DFT results

Within full matrix elements in PBEsol, on HSE06's bands, RbPrCdS3 (P63mc) (carriers: electrons) is found to have a mobility of electrons from a full-matrix-element calculation of 99 cm²/(V s).

GaAlP2 (P-4m2) (carriers: electrons) was studied in full matrix elements in PBEsol, on HSE06's bands, where its mobility of electrons from a full-matrix-element calculation equals 260 cm²/(V s).